According to r2SCAN, MgSiAsP (space group I212121) has an electron Frohlich coupling of 0.262, an electron polaron binding of 13 meV, an electron polaron mass of 0.37 m_e, a hole Frohlich coupling of 0.281, a hole polaron binding of 14 meV and a hole polaron mass of 0.39 m_e.
At the r²SCAN+rVV10 with HSE06 band edges level, cubic InSb(110) covered by cubic LaNi2(111), coincidence cell 2 (remark: this method failed a lab check: a barrier's change between two metals on one substrate) shows an electron barrier of -0.101 eV and a hole barrier of 0.190 eV.
At the PBEsol+SOC level, intermetallic AuPd3 (space group I4/mmm) (with the lattice vectors of AuCu3) shows a density of states within about 0.2 eV of the Fermi level of 1.247 states/eV per atom and a mean Fermi velocity of 3.058 10⁵ m/s.
According to r²SCAN+U, rubidium vanadium oxide (Rb2V4O9) (space group P4_2/m) has a volume of 15.9 Å³ per atom.
At the r2SCAN level, a neutral Fe-on-Ni antisite (next to 2 Fe, 2 Mn, 6 Ni and 2 Pd) in intermetallic MnFePd3Ni3 (space group P4mm) (32-atom supercell) shows a density of states within about 0.4 eV of the Fermi level of 0.550 states/eV per atom, a spin polarisation near the Fermi level of -46.95 %, a net spin moment of the cell of 43.18 μB and a largest spin moment on one atom of 4.062 μB.
At the r2SCAN level, lanthanum ruthenium iridium phosphide (LaRuIrP2) (space group I-4m2) shows an energy of formation of -1.13 eV per atom.
According to HSE06+BSE, α-BaZrP2O8 (space group C2/m) has a binding energy of the lowest direct exciton of 1.353 eV, an energy of the lowest bright exciton of 5.047 eV and a refractive index at 589 nm with excitons of 1.804.
At the HSE06 level, Zr at the Ac position in calcium actinium silver telluride (CaAcAgTe3) (space group P2_1/m) shows a transition level above valence band (+1/0) of 1.03 eV and a transition level below conduction band (+1/0) of 0.45 eV.
At the HSE06 level, Nb2Ta3CN4 (space group P3m1) shows an energy of formation of -1.10 eV per atom.
According to r²SCAN+U+rVV10 shifted to the HSE06 gap, potassium cadmium iron chloride (KCdFeCl5) (space group C2/c) has an onset of direct absorption at 1 per μm of 3.81 eV, a computed onset above band gap of 0.24 eV, an onset of direct absorption at 10 per μm of 5.22 eV, a direct absorption at 589 nm of 0.00 per μm and an efficiency of an ideal solar cell 0.5 μm thick by direct absorption of 0.3 %.
At the r²SCAN+rVV10 level, tetragonal PaAs2(001)/orthorhombic Bi2TeO5(100) shows a shortest distance across of 2.22 Å and an interface dipole of 1.33 eV.
According to r2SCAN, the (0001) surface of cobalt germanide (Co3Ge2) (space group R-3m) (2 Ge termination above 3 Co) has a work function of 5.06 eV.
According to r2SCAN, the (113) surface of titanium iridium silicide (TiIr5Si) (space group P4/mmm) has a surface energy of 2.51 J/m².
According to WC, intermetallic Pd4Ag2MgZn (space group P4/mmm) has a density of states within about 0.2 eV of the Fermi level of 0.273 states/eV per atom.
According to r2SCAN, Sc3Rh2Si2 (space group Pbcm) has a states at the Fermi level per eV per atom of its element (Sc 3d) of 0.80, a states at the Fermi level per eV per atom of its element (Rh 4d) of 0.28 and a states at the Fermi level per eV per atom of its element (Si 3p) of 0.27.
According to r2SCAN, silver antimonide (Ag4Sb) (space group I4/m) has a mean Bader basin volume (Ag) of 18.0 Å³ and a mean Bader basin volume (Sb) of 23.0 Å³.
According to r2SCAN, the (21-30) surface of TiIrZn (space group P63/mmc) has a work function of 3.95 eV.
According to r²SCAN+U, V2P3O10 (space group P21/m) has a net moment of 0.00 μB per atom.
According to r2SCAN, the (010) surface of CsTaB2O6 (space group Pmn21) (ending in O over Cs and Ta) has a surface energy of 0.49 J/m².
At the r2SCAN level, ThMn2Ge2 (space group I4/mmm) shows a shear modulus of 63.9 GPa, a Young's modulus of 157 GPa, a Poisson ratio of 0.23, a density of 8.58 g/cm³, a hydrostatic bulk modulus of 97.0 GPa and a universal anisotropy index of 0.14.
At the r2SCAN level, intermetallic Ca3LaAu2 (space group Pmc2_1) (remark: metallic, and in good metals electrons carry most of the heat) shows a bulk over shear modulus of 2.68, a longitudinal sound speed of 2.93 km/s, a transverse sound speed of 1.46 km/s, a mean sound speed of 1.64 km/s, a Debye temperature of 157 K and a minimum lattice thermal conductivity of 0.34 W/(m K).
According to PET-OMAD-S+D3(BJ) (machine-learned potential), GeGaAsSe (space group P3m1) has a lowest optical phonon at the zone centre (negative if imaginary) of 49.04 cm⁻¹.
At the r2SCAN level, intermetallic HfZrPt (space group Pnma) shows a colour CIELAB (L*) of 75, a colour CIELAB (a*) of 1, a colour CIELAB (b*) of 6 and a colour CIELAB (C*) of 6.
At the r²SCAN+rVV10 level, Ba2SrPd4Bi3 (space group P-4m2) shows an absorption of a small sphere in water (400 to 700 nm) of 19 μm²/μm³ and an absorption of a small sphere in water (700 to 1350 nm) of 7.3 μm²/μm³.